DFT-r2SCAN predicts that a substitutional Si impurity at the N site (site 4 of 5) in ordered Sc₀.₇₅Ga₀.₂₅N in Pmmm (3.12% Si doping) has a total spin moment ms of the cell of 1 μB and a highest spin magnetic moment among all atomic sites of 0.253 μB.
DFT-PBEsol predicts that Fe substituting for Cu in CuNb2O6 in P-1 (1 in 4) (remark: not the ground state) has a total spin moment ms of the cell of 7 μB and a highest spin magnetic moment among all atomic sites of 3.863 μB.
r²SCAN+rVV10 predicts that a substitutional Ti impurity at the Cr site in magnesium manganese chromium selenide MgMnCr₄Se₈ in I4̄m2 (1-in-8 replacement) has a total spin moment ms of the cell of 32 μB and a highest spin magnetic moment among all atomic sites of 4.361 μB.
DD-PBE0 gives a neutral Ga vacancy defect (site 1 of 6) in Ga₆P₃As₂Sb in Pmm2 (24-atom supercell) (remark: doubtful) a total spin moment ms of the cell of 0.500 μB and a highest spin magnetic moment among all atomic sites of 0.057 μB.